Simulation summary

- SnGe4Si (No. 44), at 3 GPa: HSE06 maximum distance from Sn to its first-shell neighbors 2.570 Å, volume strain εV -3.880 %